When LaYZn2Ga2 [P-3m1] is calculated with r²SCAN, the size of the Ga NMR quadrupolar coupling C<sub>Q</sub> is 16.2 MHz and the highest nuclear quadrupole resonance frequency of gallium is 8.08 MHz.
We ran r2SCAN+rVV10 on rhombohedral ZrHSeBr [R3m] and found that its size of the H NMR quadrupolar coupling C<sub>Q</sub> is 0.043 MHz, its highest nuclear quadrupole resonance frequency of hydrogen is 0.033 MHz, its principal component of the electric field gradient at the selenium site is -2.26 ×10²¹ V/m², its asymmetry parameter η of the Se EFG tensor is 0.00, its principal component of the electric field gradient at the bromine site is 6.85 ×10²¹ V/m² and its asymmetry parameter η of the Br EFG tensor is 0.00.
We ran r²SCAN on trigonal ordered Mg<sub>0.5</sub>Zn<sub>0.5</sub>PdAl [P-3m1] and found that its size of the Pd NMR quadrupolar coupling C<sub>Q</sub> is 2.87 MHz, its highest nuclear quadrupole resonance frequency of palladium is 0.862 MHz, its principal component of the electric field gradient at the zinc site is -0.51 ×10²¹ V/m², its asymmetry parameter η of the Zn EFG tensor is 0.00, its size of the Zn NMR quadrupolar coupling C<sub>Q</sub> is 1.50 MHz and its highest nuclear quadrupole resonance frequency of zinc is 0.451 MHz.
When tetragonal Al<sub>4</sub>Cr<sub>2</sub>Hf [I4/mmm] is calculated with r²SCAN, the size of the Cr NMR quadrupolar coupling C<sub>Q</sub> is 11.0 MHz, the highest nuclear quadrupole resonance frequency of chromium is 5.49 MHz, the principal component of the electric field gradient at the aluminum site is 0.83 ×10²¹ V/m², the asymmetry parameter η of the Al EFG tensor is 0.98, the size of the Al NMR quadrupolar coupling C<sub>Q</sub> is 2.93 MHz and the highest nuclear quadrupole resonance frequency of aluminum is 0.778 MHz.